Computed values

| Compound | Symmetry | Functional | Remark | net moment m per formula unit [Bohr magnetons] |
|---|---|---|---|---|
| monoclinic BaSe11O23 | Pc | r²SCAN+rVV10 | - | 0.00 |
| orthorhombic Mg2TcRuB2 | F222 | r2SCAN meta-GGA | - | 0.00 |
| monoclinic In7GaO12 | C2/c | r2SCAN meta-GGA | - | 0.00 |
| orthorhombic Co2InAg3Al4 | Amm2 | r²SCAN+rVV10 | another spin order may be lower | 1.28 |
| orthorhombic Sc3ZnIn | Cmcm | r2SCAN meta-GGA | - | 1.97 |
| rhombohedral Cd2(OH)SCl | R-3m | HSE06+D3 | - | 0.00 |
| Y2Co2Ge2C | C2/m | r2SCAN meta-GGA | - | 0.00 |
| cubic Pt2Ag | Fd-3m | DFT (PBE) | - | 0.00 |